Q: What does PET-OMat-S (machine-learned potential) give for BaAl4 (space group I4/mmm, #139)?
A: The cell volume is 237.5 Å³ and the number of formula units Z is 2.

Q: What does rev-vdW-DF2 give for Ga4SeTe5 (space group R-3m, #166)?
A: The unit-cell volume (hexagonal axes) is 776.1 Å³ and the number of formula units Z is 3.

Task: estimate the r2SCAN meta-GGA result for Ca3ScIn12 (space group P4/mmm, #123).
Answer: unit cell volume 397.4 Å³, number of atoms in the cell 16 and volume per atom 24.84 Å³

Task: estimate the r2SCAN+rVV10 result for ZnInTe2Br (space group I-42d, #122).
Answer: unit cell volume (Z = 8) 1286 Å³ and volume per atom 32.15 Å³